DFT results

Ac2Cu2O5 (space group Pbam) was studied in DFT-r2SCAN, where its unit-cell volume equals 481.0 Å³, its number of formula units Z equals 4 and its volume per atom equals 13.36 Å³.

CaV4O4(PO4)4 (space group P-1) was studied in r2SCAN+U, where its cell volume V (Z = 1) equals 337.6 Å³.